First-principles data

## film of crystalline Mo₃NbN₄ on HfO₂
r2SCAN with HSE06 band edges results
remark: a learned potential made the glass; doubtful
Schottky barrier Φ_p: 4.081 eV

## film of crystalline Mo₃VN₄ on ZrO₂, with 4.5 interfacial O atoms per nm²
r2SCAN with HSE06 band edges results
remark: a learned potential made the glass; doubtful
Schottky barrier Φ_p: 3.074 eV

## Hf₀.₈Sm₀.₂O₁.₉ on a GaN substrate
r2SCAN with hybrid band edges results
remark: a learned potential made the glass; 4f levels left out
ΔE_v (barrier for holes from GaN into Hf₀.₈Sm₀.₂O₁.₉): 1.257 eV

## film of Re on HfO₂
r2SCAN with HSE06 band edges results
remark: a learned potential made the glass; doubtful
Schottky barrier Φ_p: 3.716 eV

## film of Ta₃Sb on Al₂O₃
r2SCAN with HSE06 band edges results
remark: a learned potential made the glass; doubtful
Schottky barrier Φ_p: 4.215 eV

## crystalline MoAlC2 on amorphous HfSiO4 with 4.5 O/nm² between them
r2SCAN with HSE06 band edges results
remark: a learned potential made the glass; doubtful
Schottky barrier Φ_p: 4.532 eV

## film of crystalline W on Al₂O₃, with 4.5 interfacial O atoms per nm²
r2SCAN with HSE06 band edges results
remark: a learned potential made the glass; doubtful
Schottky barrier Φ_p: 3.75 eV

## film of crystalline TaAlC₂ on ZrO₂, with 2 interfacial O atoms per nm²
r2SCAN with HSE06 band edges results
remark: a learned potential made the glass; doubtful
Schottky barrier Φ_p: 4.316 eV

## CoMg on amorphous ZrO2
r2SCAN with HSE06 band edges results
remark: a learned potential made the glass; doubtful
Schottky barrier Φ_p: 4.333 eV

## In₂AsP(001) covered by TiN
r2SCAN with HSE06 band edges results
remark: this method failed a lab check: a barrier's change between two contacts on one III–V crystal; this method failed a lab check: a barrier's change between two nitrides or other such compounds on Si or Ge
Schottky barrier Φ_p: 0.76 eV

## crystalline Ir3Ni on amorphous HfO2 with 7 O/nm² between them
r2SCAN with HSE06 band edges results
remark: a learned potential made the glass; doubtful
Schottky barrier Φ_p: 1.97 eV

## film of HfTi on Al₂O₃
r2SCAN with HSE06 band edges results
remark: a learned potential made the glass; doubtful
Schottky barrier Φ_p: 4.58 eV